DFT results

NiPd5 (P-62m); PBEsol+DMFT; max. long-lived d moment (PM state) 0.820 Bohr magnetons; max. d-shell μ_inst 1.054 Bohr magnetons